Simulation summary

cubic ZnTm (Pm-3m) by MS2 => elastic stiffness c33 102 GPa, elastic stiffness c44 51.5 GPa, elastic stiffness c66 51.5 GPa [expt.: C44 52.2 GPa (300 K)]